Ba3 N2 O5 Pa2 [I4/mmm] by HSE06 -> calculated least direct gap 3.35 eV, calculated band gap with spin-orbit coupling 3.12 eV, calculated least direct gap with spin-orbit coupling 3.12 eV
Tl2CN2 [P-1] by r2SCAN+rVV10 -> energy above hull 83 meV/atom, cohesive energy 4.34 eV/atom, density 7.60 g/cm³, formation energy with spin-orbit coupling 0.115 eV/atom
Al2 La2 Pd1 Pt3 [P3m1] by r²SCAN -> width of hyperbolic range 0.00 eV, mean interband ε2 from 800 to 2500 nm 36
Au5 In4 Ni1 [C2/m] by r²SCAN -> formation energy -0.2 eV per atom